Q: What does HSE06 give for Sc4SbS3 [P63/mmc]?
A: The calculated energy band gap is 0.00 eV.